First-principles data

formula & space group & functional & elastic tensor component C33 [GPa] & elastic tensor component C44 [GPa] & Poisson's ratio (Hill) & longitudinal sound velocity v_l (polycrystalline) [km s⁻¹] & aggregate shear-wave velocity V_S [km s⁻¹] & Debye temperature from elastic constants [K] \\
\hline
Mg3Ru2In2 & R-3m & hybrid DFT (HSE06) & 168.0 & 46.29 & 0.287 & 4.809 & 2.628 & 333.7 \\